At the r²SCAN level, Au4Sc3Ca [R-3m, #166] shows a G of 33.6 GPa, an E of 89.5 GPa, a Poisson's ratio (μ) of 0.33, a crystallographic density Dx of 9.84 g/cm3, an inverse volume compressibility of 85.2 GPa and a universal anisotropy of 0.41.
According to r²SCAN, Ir2AlBa5O11 [Pnma, #62] has a G of 41.7 GPa, an E of 108 GPa, a Poisson's ratio (μ) of 0.30, a crystallographic density Dx of 7.05 g/cm3, an inverse volume compressibility of 89.0 GPa and a universal anisotropy of 0.30.
According to r²SCAN, MoTi4C4N [R-3m, #166] has a G of 208 GPa and an E of 503 GPa.
Experiment gives Ge (cubic, Fd-3m) a Young's modulus of 130.3 GPa (298 K). Experiment gives Ge (diamond cubic, Fd-3m) a shear modulus of 52 GPa (300 K, square root of c44(c11-c12)/2 from single-crystal constants). Experiment gives Ge (diamond, Fd-3m) a Poisson's ratio of 0.26 (300 K) and a bulk modulus of 77.2 GPa (298 K). Experiment gives Ge (α, Fd-3m) a density of 5.32 g/cm³. According to r²SCAN, type-II clathrate Ge [Fd-3m, #227] has a G of 43.3 GPa, an E of 105 GPa, a Poisson's ratio (μ) of 0.22, a crystallographic density Dx of 4.63 g/cm3, an inverse volume compressibility of 62.1 GPa and a universal anisotropy of 0.00.
According to r²SCAN, La3CuIn3Ge2 [P-62m] has a G of 33.5 GPa, an E of 86.2 GPa, a Poisson's ratio (μ) of 0.29, a crystallographic density Dx of 7.21 g/cm3, an inverse volume compressibility of 66.7 GPa and a universal anisotropy of 0.83.
At the r²SCAN level, ZnNbTi2 [I4/mmm, #139] shows a G of 51.6 GPa, an E of 136 GPa, a Poisson's ratio (μ) of 0.32, a crystallographic density Dx of 6.42 g/cm3, an inverse volume compressibility of 125 GPa and a universal anisotropy of 1.8.
At the r2SCAN+U level, CH3CeO7S [P43, #78] shows a G of 22.9 GPa, an E of 56.4 GPa, a Poisson's ratio (μ) of 0.23, a crystallographic density Dx of 3.46 g/cm3, an inverse volume compressibility of 34.9 GPa and a universal anisotropy of 0.89.
At the r²SCAN level, Ga2CuBa [R-3m, #166] shows a G of 28.9 GPa, an E of 73.1 GPa, a Poisson's ratio (μ) of 0.27, a crystallographic density Dx of 5.94 g/cm3, an inverse volume compressibility of 51.9 GPa and a universal anisotropy of 1.2.